MACE-MPA-0+D3(BJ) (machine-learned potential) gives KBa2SbO (space group P4/mmm) a lowest optical phonon at the zone centre (negative if imaginary) of 25.90 cm⁻¹. SevenNet-l3i5 (machine-learned potential) predicts that Cs2K2OI2 (space group I4/mmm, tetragonal) has a lowest optical phonon at the zone centre (negative if imaginary) of 27.67 cm⁻¹. rev-vdW-DF2 gives a sheet of AlSe (+2% biaxial strain in its plane) a lowest optical phonon at the zone centre (negative if imaginary) of 60.70 cm⁻¹. DFT-HSE06 gives NaBaNb2O6 (space group P4/mmm, tetragonal) a lowest optical phonon at the zone centre (negative if imaginary) of 54.26 cm⁻¹. DFT-PBEsol gives CsKCd2SPo2 (space group Cm, monoclinic) (+2.4% biaxial strain in the (001) plane) a lowest optical phonon at the zone centre (negative if imaginary) of 38.67 cm⁻¹. DFT-r2SCAN predicts that MgTiCuZn (space group F-43m, cubic) (+3% biaxial strain in the (110) plane, other dimensions held) has a lowest optical phonon at the zone centre (negative if imaginary) of 99.12 cm⁻¹. rVV10 predicts that SnTiS2Se2 (space group P3m1) has a lowest optical phonon at the zone centre (negative if imaginary) of 14.52 cm⁻¹. DFT-PBEsol predicts that CsI2 (space group C2/m, monoclinic) (+4.5% shear strain between [010] and [100]) has a lowest optical phonon at the zone centre (negative if imaginary) of 11.56 cm⁻¹, a mean electronic relative permittivity of 4.611 and a long-wavelength refractive index (mean over directions) of 2.147.